Calculated properties

crystal & symmetry & theory & result \\
\hline
Tm2BiO2 & I4/mmm & DFT (r2SCAN) & conventional cell volume (10 atoms) 191.8 Å³; volume per atom 19.18 Å³ \\
ordered Si$_{0.5}$Ge$_{0.5}$O$_2$ & Cmmm & SevenNet-0 (machine-learned potential) & unit cell volume 106.4 Å³; number of atoms in the cell 12 \\
Sc$_5$CN$_4$ & I4/m & DFT (r2SCAN) & cell volume 233.0 Å³; number of formula units Z 2 \\
SnIn$_2$TeO$_8$ & Cmmm & DFT (r2SCAN) & cell volume V (24 atoms) 297.3 Å³ \\